First-principles data

Ba2CaAl [P4mm] was studied in PBEsol, where its incompressibility equals 16 GPa.
Within r2SCAN, Fe6RhIr3 [P21/m] is found to have an enthalpy of formation of -0.18 eV/atom.
Within rVV10, N2Se3O [Cc] (remark: doubtful) is found to have a hole effective mass (harmonic mean over directions) of 2.320 m₀.
SrAgRu2O8 [C2/m] was studied in r2SCAN, where its ⟨μ_spin(Ru)⟩ including induced moments equals 1.49 μB.
CuBi2 [C2/m] was studied in r2SCAN+rVV10, where its unscreened plasma frequency equals 5.47 eV, its √⟨v_F²⟩ equals 8.62 ×10⁵ m/s, its electrical resistivity times electron MFP equals 14.9 ×10⁻¹⁶ Ω m², its minimum plasma frequency equals 4.57 eV, its highest plasma frequency ω_p in any direction equals 5.93 eV and its product of resistivity and electron mean free path along the most favourable axis equals 12.9 ×10⁻¹⁶ Ω m².
Within r2SCAN, BaIr2Ga2 [I4/mmm] is found to have a perceptual lightness L* of 76, a color coordinate a* of -3, a b* value of 3 and a CIELAB chroma C* of 4.
MgPdGa4 [Cmcm] was studied in r2SCAN, where its C_abs/V of a small sphere in water (400–700 nm) equals 8.8 μm²/μm³ and its C_abs/V of a small sphere in water (700–1350 nm) equals 2.8 μm²/μm³.
Ni6In2N [Fm-3m] was studied in r2SCAN, where its shear modulus equals 55.8 GPa, its Young's modulus E equals 151 GPa, its transverse contraction ratio equals 0.36, its ρ_calc equals 9.27 g/cm³, its bulk modulus equals 176 GPa and its A^U equals 0.73.
BaLaCuS2Se [Cmcm] (+1.5% biaxial strain in the (100) plane) was studied in PBEsol, where its volume per atom equals 26.2 A^3/atom.
Within r2SCAN+rVV10 with HSE06 band edges, barium oxide (100) deposited on cesium peroxide (011), fit 2 is found to have a VBO (film − the substrate) of -1.27 eV and a CBO (film − the substrate) of -1.27 eV.
CsMoHP2O9 [P21/c] was studied in r2SCAN, where its elastic stiffness C44 equals 17.9 GPa, its elastic stiffness C55 equals 10.2 GPa, its elastic stiffness C66 equals 6.3 GPa, its elastic stiffness C15 equals -1.5 GPa, its elastic stiffness C25 equals 2.8 GPa and its elastic stiffness C35 equals 2.8 GPa.
Within mBJ, the point defect Bi_Cu in chalcopyrite-type CuPN2 (1 in 8) is found to have a total magnetization of the cell of 0.001 μB and a highest spin moment of any atom of 0.000 μB.